First-principles data

With DFT-r2SCAN, we obtain for HfPt5Sb in P4/mmm a bare conduction-electron plasma energy E_p of 3.26 eV, a solar absorptance α_s (opaque) of 42 %, a visible light transmittance of a 10 nm film of 11 % and a mean imaginary dielectric constant ε₂ due to interband transitions at wavelengths of 800 to 2500 nm of 37.
With DFT-r2SCAN, we obtain for cubic PdAgZn4 in F-43m a bare conduction-electron plasma energy E_p of 6.34 eV, a lowest plasmon energy ħω_pl of 11.05 eV, a −Re(ε)/Im(ε) at a wavelength of 633 nm of 0.09, a solar absorptance α_s (opaque) of 35 %, a visible light transmittance of a 10 nm film of 20 % and a mean imaginary dielectric constant ε₂ due to interband transitions at wavelengths of 800 to 2500 nm of 30.